First-principles data

Q: What does r2SCAN+rVV10 give for HfBi2S5 [Cmcm]?
A: The E above hull is 134 meV/atom, the cohesive energy is 4.22 eV per atom, the calculated density is 5.61 g/cm^3 and the energy of formation including the spin-orbit interaction is -0.740 eV per atom.

Q: What does r2SCAN+U give for MnF3 [P-1]?
A: The E above hull is 0.0 meV/atom and the calculated density is 3.58 g/cm^3.
Experiment gives it a density of 3.66 g/cm³ (triclinic, distorted rhombohedral, powder, X-ray diffraction).

Task: estimate the r2SCAN+rVV10 result for Ba2SiSe4 [Ama2].
Answer: E above hull 56 meV/atom, cohesive energy 4.53 eV per atom and calculated density 4.66 g/cm^3
In the lab, Ba2SiSe4 (monoclinic, P21/m) shows a density of 4.9 g/cm³ (calculated from X-ray cell).

Q: What does DFT-r2SCAN give for Li2PaNpO6 [R-3]?
A: The E above hull is 68 meV/atom, the cohesive energy is 6.26 eV per atom, the calculated density is 7.43 g/cm^3 and the energy of formation including the spin-orbit interaction is -3.173 eV per atom.

Task: estimate the DFT-r2SCAN result for IrNa6O6 [R-3].
Answer: E above hull 0.0 meV/atom, cohesive energy 3.80 eV per atom, calculated density 4.27 g/cm^3 and energy of formation including the spin-orbit interaction -1.454 eV per atom

Q: What does r2SCAN+rVV10 give for Fr2Te [Fm-3m]?
A: The E above hull is 24 meV/atom, the calculated density is 5.23 g/cm^3 and the energy of formation including the spin-orbit interaction is -1.159 eV per atom.

Q: What does r2SCAN+rVV10 give for Cs7Fe4Te8 [Cc]?
A: The E above hull is 0.0 meV/atom, the cohesive energy is 3.25 eV per atom, the calculated density is 4.72 g/cm^3 and the energy of formation including the spin-orbit interaction is -0.866 eV per atom.

Q: What does r2SCAN+rVV10 give for PuI3Br [Imma]?
A: The E above hull is 87 meV/atom, the cohesive energy is 3.09 eV per atom, the calculated density is 5.58 g/cm^3 and the energy of formation including the spin-orbit interaction is -1.192 eV per atom.

Task: estimate the DFT-r2SCAN result for Sr2FeC2N2 [Ibam].
Answer: E above hull 8 meV/atom, cohesive energy 5.33 eV per atom and calculated density 4.70 g/cm^3

Task: estimate the DFT-r2SCAN result for Na2Fr3F5 [I4/mmm].
Answer: E above hull 17 meV/atom, calculated density 6.04 g/cm^3 and energy of formation including the spin-orbit interaction -2.822 eV per atom

Task: estimate the r2SCAN+rVV10 result for AuPd2Br6 [C2/m].
Answer: E above hull 84 meV/atom, cohesive energy 2.63 eV per atom, calculated density 5.40 g/cm^3 and energy of formation including the spin-orbit interaction -0.229 eV per atom

Task: estimate the DFT-r2SCAN result for YSmNCl3 [C2/m] (remark: 4f levels left out).
Answer: E above hull 6 meV/atom and calculated density 4.19 g/cm^3

Task: estimate the r2SCAN+rVV10 result for Pr2LiRbS4 [Cmcm] (remark: 4f levels left out).
Answer: E above hull 0.0 meV/atom and calculated density 3.98 g/cm^3

Q: What does r2SCAN+U give for PaCrO4 [Pbcn]?
A: The E above hull is 0.0 meV/atom, the calculated density is 7.70 g/cm^3 and the energy of formation including the spin-orbit interaction is -3.322 eV per atom.

Q: What does r2SCAN+U+rVV10 give for MnRb2CsBr5 [I4/mcm]?
A: The E above hull is 7 meV/atom and the calculated density is 3.94 g/cm^3.

Task: estimate the r2SCAN+rVV10 result for NbBr3F6 [P-1].
Answer: E above hull 9 meV/atom, cohesive energy 3.80 eV per atom and calculated density 3.68 g/cm^3